r²SCAN gives SrAu2PdGe (space group Imm2) a formation energy of -0.59 eV per atom.

r²SCAN gives Ge2TaO6 (space group P-31m) a formation energy of -2.09 eV per atom.

r²SCAN gives Ru2ZnSn (space group Fm-3m) a formation energy of -0.06 eV per atom.

r²SCAN predicts that ScC2 (space group C2/m) has a formation energy of -0.47 eV per atom.